Simulation summary

Calculations on nickel substituting for copper in Al1 Cu1 S1 Te1 (No. 9) (optimal growth conditions for forming the defect) with r2SCAN with HSE06 band edges yield a formation energy in the +1 charge state with the Fermi level at the valence band maximum of 0.06 eV, a formation energy in the 0 charge state with the Fermi level at the valence band maximum of 0.69 eV and a formation energy in the -1 charge state with the Fermi level at the valence band maximum of 2.41 eV. With r2SCAN+rVV10 with HSE06 band edges, we obtain for an aluminum vacancy in Al2 Te4 Zn1 (No. 82) (Wyckoff site 2b, x = 0, y = 0, z = 0.5, growth conditions minimizing the defect formation energy) (remark: further charges may be stable) a formation energy in the -3 charge state with the Fermi level at the valence band maximum of 5.52 eV.